Simulation summary

1. triclinic Mg2B2O5, Si_B, lattice site 2i, frac. coords [0.2, 0.68, 0.36]: r2SCAN with HSE06 band edges zero phonon line (hole capture at charge -1) 4.01 eV, relaxation energy (hole capture at charge -1) 2.12 eV, mean phonon energy (hole capture at charge -1) 80 meV, lower bound on the Huang Rhys factor (hole capture at charge -1) 26.4, classical barrier to nonradiative capture (hole capture at charge -1) 0.42 eV, emission peak if radiative (hole capture at charge -1) 1.89 eV
2. 10H-ZnS [P63mc], Zn on S's site, site 2a at 0 0 0.28: r2SCAN with HSE06 band edges zero phonon line (hole capture at charge +1) 1.74 eV, relaxation energy (hole capture at charge +1) 0.56 eV, mean phonon energy (hole capture at charge +1) 26 meV, lower bound on the Huang Rhys factor (hole capture at charge +1) 21.5, classical barrier to nonradiative capture (hole capture at charge +1) 0.62 eV, emission peak if radiative (hole capture at charge +1) 1.18 eV
3. titanite-type CaGe2O5 [C2/c, #15], Ca_Ge, at (0, 0, 0), Wyckoff 4a: r2SCAN with HSE06 band edges zero phonon line (electron capture at charge -1) 2.63 eV, relaxation energy (electron capture at charge -1) 1.10 eV, mean phonon energy (electron capture at charge -1) 64 meV, lower bound on the Huang Rhys factor (electron capture at charge -1) 17.2, classical barrier to nonradiative capture (electron capture at charge -1) 0.53 eV, emission peak if radiative (electron capture at charge -1) 1.53 eV
4. W3Te2Se4 [P-6m2, #187], Se_W, at (0, 0, 0), Wyckoff 1a: r2SCAN+rVV10 with HSE06 band edges zero phonon line (electron capture at charge +1) 0.63 eV, relaxation energy (electron capture at charge +1) 0.16 eV, mean phonon energy (electron capture at charge +1) 10 meV, lower bound on the Huang Rhys factor (electron capture at charge +1) 16.5, classical barrier to nonradiative capture (electron capture at charge +1) 0.33 eV, emission peak if radiative (electron capture at charge +1) 0.46 eV
5. BaZn2As2O8 [P2_1/c, #14], V_Ba: r2SCAN with HSE06 band edges zero phonon line (electron capture at charge -1) 3.07 eV, relaxation energy (electron capture at charge -1) 1.16 eV, mean phonon energy (electron capture at charge -1) 62 meV, lower bound on the Huang Rhys factor (electron capture at charge -1) 18.7, classical barrier to nonradiative capture (electron capture at charge -1) 0.78 eV, emission peak if radiative (electron capture at charge -1) 1.91 eV
6. defect chalcopyrite Ga2ZnSe4, Se_Zn: r2SCAN with HSE06 band edges zero phonon line (hole capture at charge -1) 1.80 eV, relaxation energy (hole capture at charge -1) 0.79 eV, mean phonon energy (hole capture at charge -1) 15 meV, lower bound on the Huang Rhys factor (hole capture at charge -1) 52.7, classical barrier to nonradiative capture (hole capture at charge -1) 0.32 eV, emission peak if radiative (hole capture at charge -1) 1.01 eV
7. VAlO4 [C2/m, #12], Si_Al: r2SCAN with HSE06 band edges (remark: further charges may be stable) zero phonon line (hole capture at charge 0) 3.01 eV, relaxation energy (hole capture at charge 0) 0.73 eV, mean phonon energy (hole capture at charge 0) 92 meV, lower bound on the Huang Rhys factor (hole capture at charge 0) 7.9, classical barrier to nonradiative capture (hole capture at charge 0) 1.80 eV, emission peak if radiative (hole capture at charge 0) 2.29 eV
8. SiSe2 [P2_1/c, #14], Mn_Si, 4e Wyckoff site, (x, y, z) = (0.34, 0.15, 0.72): r2SCAN+rVV10 with HSE06 band edges zero phonon line (electron capture at charge 0) 1.78 eV, relaxation energy (electron capture at charge 0) 0.33 eV, mean phonon energy (electron capture at charge 0) 33 meV, emission peak if radiative (electron capture at charge 0) 1.45 eV
9. MgBi2S4 [C2/m, #12], V_S, lattice site 4i, frac. coords [0.17, 0, 0.68]: r2SCAN with HSE06 band edges (remark: further charges may be stable) zero phonon line (hole capture at charge 0) 1.17 eV, relaxation energy (hole capture at charge 0) 0.48 eV, mean phonon energy (hole capture at charge 0) 18 meV, lower bound on the Huang Rhys factor (hole capture at charge 0) 26.9, classical barrier to nonradiative capture (hole capture at charge 0) 0.25 eV, emission peak if radiative (hole capture at charge 0) 0.69 eV
10. BeGeN2 [I-42d], Mn on Ge's site: r2SCAN with HSE06 band edges zero phonon line (electron capture at charge +1) 2.44 eV, relaxation energy (electron capture at charge +1) 0.65 eV, mean phonon energy (electron capture at charge +1) 92 meV, lower bound on the Huang Rhys factor (electron capture at charge +1) 7.1, emission peak if radiative (electron capture at charge +1) 1.79 eV
11. cubic In2ZnS4, Ni_Zn: r2SCAN with HSE06 band edges zero phonon line (electron capture at charge +1) 1.81 eV, relaxation energy (electron capture at charge +1) 0.30 eV, mean phonon energy (electron capture at charge +1) 34 meV, lower bound on the Huang Rhys factor (electron capture at charge +1) 9.1, classical barrier to nonradiative capture (electron capture at charge +1) 1.87 eV, emission peak if radiative (electron capture at charge +1) 1.51 eV
12. Li2OHI [Pnma, #62], V_H: r2SCAN with HSE06 band edges zero phonon line (electron capture at charge 0) 3.13 eV, relaxation energy (electron capture at charge 0) 1.01 eV, mean phonon energy (electron capture at charge 0) 58 meV, classical barrier to nonradiative capture (electron capture at charge 0) 1.12 eV, emission peak if radiative (electron capture at charge 0) 2.12 eV, emission width at 300 K (electron capture at charge 0) 0.63 eV
13. layered monoclinic GeSe2, V_Se, 4e Wyckoff site, (x, y, z) = (0.17, 0.02, 0.19): r2SCAN+rVV10 with HSE06 band edges (remark: further charges may be stable) zero phonon line (hole capture at charge -1) 1.82 eV, relaxation energy (hole capture at charge -1) 0.53 eV, mean phonon energy (hole capture at charge -1) 18 meV, classical barrier to nonradiative capture (hole capture at charge -1) 0.78 eV, emission peak if radiative (hole capture at charge -1) 1.29 eV, emission width at 300 K (hole capture at charge -1) 0.40 eV
14. 2H-MoS2, Na_Mo: HSE zero phonon line (hole capture at charge -2) 0.97 eV, relaxation energy (hole capture at charge -2) 0.04 eV, emission peak if radiative (hole capture at charge -2) 0.94 eV, emission width at 300 K (hole capture at charge -2) 0.10 eV
15. 2H-ScCuO2 [P6_3/mmc, #194], Cu_Sc: r2SCAN with HSE06 band edges zero phonon line (hole capture at charge -2) 2.25 eV
16. K-phase YSiO2N [C2/c, #15], V_Si, 8f (0.22, 0.46, 0.12): r2SCAN with HSE06 band edges (remark: further charges may be stable; By its imaginary polar vibration the perfect crystal would distort at 0 K, and these numbers are for the undistorted form) zero phonon line (electron capture at charge -1) 2.89 eV, relaxation energy (electron capture at charge -1) 1.45 eV, mean phonon energy (electron capture at charge -1) 97 meV, lower bound on the Huang Rhys factor (electron capture at charge -1) 14.9, classical barrier to nonradiative capture (electron capture at charge -1) 0.36 eV, emission peak if radiative (electron capture at charge -1) 1.44 eV
17. ScGa7N8 [Cm], N on Ga's site, site 4b at 0.34 0.25 0.17: HSE (remark: further charges may be stable) zero phonon line (hole capture at charge 0) 1.84 eV, relaxation energy (hole capture at charge 0) 0.77 eV, mean phonon energy (hole capture at charge 0) 47 meV, classical barrier to nonradiative capture (hole capture at charge 0) 0.37 eV, emission peak if radiative (hole capture at charge 0) 1.07 eV, emission width at 300 K (hole capture at charge 0) 0.53 eV
18. geikielite (MgTiO3) [R-3], Ti on Mg's site: r2SCAN with HSE06 band edges (remark: further charges may be stable) zero phonon line (hole capture at charge +1) 3.93 eV, relaxation energy (hole capture at charge +1) 0.70 eV, mean phonon energy (hole capture at charge +1) 83 meV, lower bound on the Huang Rhys factor (hole capture at charge +1) 8.4, emission peak if radiative (hole capture at charge +1) 3.23 eV
19. Mg3Cs4H10 [Cmce, #64], Mg_i: r2SCAN with HSE06 band edges (remark: further charges may be stable) zero phonon line (hole capture at charge +1) 2.61 eV, relaxation energy (hole capture at charge +1) 1.62 eV, mean phonon energy (hole capture at charge +1) 78 meV, classical barrier to nonradiative capture (hole capture at charge +1) 0.15 eV, emission peak if radiative (hole capture at charge +1) 0.99 eV, emission width at 300 K (hole capture at charge +1) 0.88 eV
20. Al3CuAs2Se2 [P-4m2, #115], N_Se: r2SCAN with HSE06 band edges (remark: further charges may be stable) zero phonon line (electron capture at charge 0) 1.45 eV, relaxation energy (electron capture at charge 0) 0.10 eV, emission peak if radiative (electron capture at charge 0) 1.34 eV, emission width at 300 K (electron capture at charge 0) 0.17 eV
21. SbP5O14 [Pnma, #62], N_O, Wyckoff 8d, x = 0.12, y = 0.5, z = 0.68: r2SCAN with HSE06 band edges (remark: further charges may be stable) zero phonon line (electron capture at charge 0) 5.15 eV, relaxation energy (electron capture at charge 0) 1.54 eV, mean phonon energy (electron capture at charge 0) 87 meV, lower bound on the Huang Rhys factor (electron capture at charge 0) 17.7, classical barrier to nonradiative capture (electron capture at charge 0) 2.12 eV, emission peak if radiative (electron capture at charge 0) 3.61 eV
22. SnBaF6 [R-3, #148], Sn_i: r2SCAN with HSE06 band edges (remark: further charges may be stable) zero phonon line (hole capture at charge 0) 4.90 eV, relaxation energy (hole capture at charge 0) 1.48 eV, mean phonon energy (hole capture at charge 0) 36 meV, lower bound on the Huang Rhys factor (hole capture at charge 0) 41.5, classical barrier to nonradiative capture (hole capture at charge 0) 1.97 eV, emission peak if radiative (hole capture at charge 0) 3.42 eV
23. ordered Mg0.75Cd0.25Te [P-4m2, #115], Te_i: r2SCAN+rVV10 with HSE06 band edges zero phonon line (electron capture at charge +1) 2.41 eV, relaxation energy (electron capture at charge +1) 0.23 eV, mean phonon energy (electron capture at charge +1) 24 meV, lower bound on the Huang Rhys factor (electron capture at charge +1) 9.2, classical barrier to nonradiative capture (electron capture at charge +1) 5.28 eV, emission peak if radiative (electron capture at charge +1) 2.18 eV
24. Sr5CaAl2O8F2 [Fmm2], Cr on Al's site: r2SCAN with HSE06 band edges zero phonon line (hole capture at charge 0) 3.27 eV, relaxation energy (hole capture at charge 0) 1.44 eV, mean phonon energy (hole capture at charge 0) 69 meV, lower bound on the Huang Rhys factor (hole capture at charge 0) 20.9, classical barrier to nonradiative capture (hole capture at charge 0) 0.58 eV, emission peak if radiative (hole capture at charge 0) 1.82 eV